DFT results

* GdSi (Pnma): PBE+D3 (remark: in its own antiferromagnetic order) magnetic moment 0.00 μB per formula unit
* CsCdSbS3 (Ama2): DFT (r2SCAN) net magnetic moment 0.00 μB/formula unit
* 1T-MnO2 (P-3m1): hybrid DFT (HSE06) net magnetic moment per formula unit 3.0 μB
* RbTaSe3 (P6_3mc): HSEsol magnetic moment 0.00 μB/formula unit
* GeP2 (P-421m): r2SCAN+rVV10 total spin moment 0.00 μB per formula unit
* Ti3Si (Fm-3m): DFT (LDA) (remark: another spin order may be lower) magnetic moment 0.77 μB per formula unit
* V2WO8 (Cmm2): r2SCAN+rVV10 total magnetic moment 0.00 μB per formula unit
* Ni2TiO4 (Fd-3m): DFT (r2SCAN) net magnetic moment 4.00 μB/formula unit
* Hf2ZrVO8 (Cmmm): DFT-PBEsol (remark: another spin order may be lower) magnetic moment 1.00 μB/formula unit
* LiCrOS (P3m1): DFT (r2SCAN) (remark: not the ground state) total magnetic moment 3.0 μB per formula unit
* 1T-CrTe2: BEEF-vdW total spin moment 2.51 μB per formula unit
* CsLiBi2 (R-3m): DFT (r2SCAN) total magnetic moment 0.00 μB/formula unit
* CsKAu (Pnma): DFT (r2SCAN) magnetic moment 0.00 μB per formula unit
* Er2Pd6Be (Fm-3m): DFT (r2SCAN) (remark: 4f moments left out) magnetic moment 0.00 μB per formula unit
* Mn2Zr2CSi2 (I4/mmm): DFT-PBEsol (remark: another spin order may be lower) total magnetic moment per formula unit 1.83 μB
* Hg2PoTe (P2/m): r2SCAN+rVV10 net magnetic moment 0.00 μB/formula unit
* Er3Cu4Sn4 (Immm): DFT (r2SCAN) (remark: 4f moments left out) magnetic moment per formula unit 0.00 μB
* CeMgInCl6 (P-31c): r2SCAN+U net moment 1.00 μB per formula unit
* Ni4Au3 (I4/mmm): hybrid DFT (HSE06) (remark: doubtful: the cells may be in different spin or electronic states, so their differences needn't come from the stated change; other calculations of this phase find no net moment) magnetic moment 2.98 μB per formula unit
* CsRbSe5 (P2_12_12_1): r2SCAN+rVV10 total magnetic moment per formula unit 0.00 μB
* Rb2Cu2PuTe4 (C2/m): r2SCAN+rVV10 net magnetic moment 4.37 μB per formula unit
* CoNi4Cu5 (C2/m): DFT (r2SCAN) total spin moment 3.75 μB per formula unit
* Ti3MnO (Pm-3m): DFT (r2SCAN) total spin moment per formula unit 1.9 μB
* HfBrCl (P21/m): r2SCAN+rVV10 net magnetic moment 0.00 μB per formula unit
* Bi2OCl3F (P-1): DFT (r2SCAN) total magnetic moment 0.00 μB per formula unit
* FeRuPt4Ni4 (P4mm): WC (remark: another spin order may be lower) total spin moment 6.16 μB/formula unit
* Rb3Na3CrBr8 (C2/m): r2SCAN+U+rVV10 magnetic moment 4.00 μB/formula unit
* orthorhombic Sr2Si (Pnma): r2SCAN+rVV10 net magnetic moment 0.00 μB/formula unit
* BiCdSiS4 (P4/nnc): DFT (r2SCAN) total magnetic moment 0.00 μB per formula unit
* CsAs3O4Cl2 (P1): r2SCANh total spin moment 0.00 μB/formula unit
* Zr16TlPbC8Te6 (Amm2): DFT-PBEsol net magnetic moment 0.00 μB per formula unit
* Heusler MnFe2Al (Fm-3m): DFT-PBEsol (remark: not the ground state) total spin moment 2.02 μB per formula unit